[r²SCAN] PdAu19Tl9PbAs4P16 (space group Pm): unit cell volume (Z = 1) = 1095 Å³
[r²SCAN] Pd2Co8Ni (space group #12): unit cell volume (22 atoms) = 255.4 Å³
[r²SCAN] TcSb (space group #194): unit cell volume = 80.04 Å³, number of formula units Z = 2
[PBE] Hg3Zn3P4 (space group P-43m): unit cell volume = 218.6 Å³, number of atoms in the cell = 10
[PBEsol] Nb2CSb (space group #166): unit cell volume (hexagonal axes, 12 atoms) = 188.1 Å³
[r2SCAN+rVV10] NaZnSb2 (space group #59): unit cell volume (Z = 2) = 209.0 Å³
[PET-OMat (a learned potential that was trained on PBE), at its own relaxed structure and not DFT's] zinc-blende AlP (space group F-43m): unit cell volume (8 atoms) = 167.1 Å³
[HSE06] La2FeSn (space group #160) (remark: not the ground state; doubtful: it relaxed to a cell whose proportions differ from the given one's by over 8%): unit cell volume (hexagonal axes) = 355.9 Å³, number of atoms in the cell = 12, volume per atom = 29.66 Å³
[r2SCAN+rVV10] Cu2ZnSiSeS3 (space group #7): unit cell volume (16 atoms) = 295.0 Å³
[r²SCAN] Hf4TaMo3Ge4 (space group #6): unit cell volume (Z = 1) = 207.2 Å³, volume per atom = 17.27 Å³
[LAK] InAlSb2 (space group P-4m2): unit cell volume = 271.7 Å³, number of formula units Z = 2
[PBEsol] MnHg2S3 (space group #119): unit cell volume (Z = 2) = 279.2 Å³